[r2SCAN] SrNi₃B (Imma): maximum ρλ over the transport axes = 23.6 ×10⁻¹⁶ Ω m²
[r2SCAN+rVV10] FrKPo₄ (P4/mmm): maximum ρλ over the transport axes = 639 ×10⁻¹⁶ Ω m²
[r2SCAN] Y4ZnGa3 (P4/mmm): maximum ρλ over the transport axes = 23.9 ×10⁻¹⁶ Ω m²
[r2SCAN] LaRuSn2 (P21/m): maximum ρλ over the transport axes = 43.1 ×10⁻¹⁶ Ω m²
[r2SCAN] La₂Pd₆P₃ (P-62m): maximum ρλ over the transport axes = 28.9 ×10⁻¹⁶ Ω m²
[r2SCAN] CaPd4Cu2 (I4/mmm): maximum ρλ over the transport axes = 21.8 ×10⁻¹⁶ Ω m²
[r2SCAN] CeCoSnH2 (P63/mmc): maximum ρλ over the transport axes = 23.9 ×10⁻¹⁶ Ω m²
[r2SCAN] ThNi2Zn (R-3m): maximum ρλ over the transport axes = 20.9 ×10⁻¹⁶ Ω m²